When Ba3Fe3TaSi2O14 (space group P321) is calculated with r²SCAN+U, the absolute difference between majority- and minority-spin VBM energies is 0.23 eV and the energy of the other spin channel's band edge above the conduction band minimum is 0.10 eV.
When CrNa3Se6V2 (space group C2/m, #12) is calculated with DFT-r2SCAN, the absolute difference between majority- and minority-spin VBM energies is 0.30 eV and the energy of the other spin channel's band edge above the conduction band minimum is 1.11 eV.
When C4H12CuN10O2 (space group P21/c, #14) is calculated with r²SCAN+rVV10, the absolute difference between majority- and minority-spin VBM energies is 0.27 eV and the energy of the other spin channel's band edge above the conduction band minimum is 2.01 eV.
We ran DFT-r2SCAN on CsF6Tc (space group R-3m, #166) and found that its absolute difference between majority- and minority-spin VBM energies is 2.65 eV and its energy of the other spin channel's band edge above the conduction band minimum is 0.93 eV.
We ran DFT-r2SCAN on CaF6Ir (space group R-3, #148) and found that its absolute difference between majority- and minority-spin VBM energies is 0.30 eV and its energy of the other spin channel's band edge above the conduction band minimum is 2.72 eV.
We ran r²SCAN+U+rVV10 on Br16Ge3Mn5 (space group Cm, #8) and found that its absolute difference between majority- and minority-spin VBM energies is 0.03 eV and its energy of the other spin channel's band edge above the conduction band minimum is 0.02 eV.
When CuMg2O8V2 (space group P21/c, #14) is calculated with DFT-r2SCAN, the absolute difference between majority- and minority-spin VBM energies is 0.09 eV and the energy of the other spin channel's band edge above the conduction band minimum is 1.53 eV.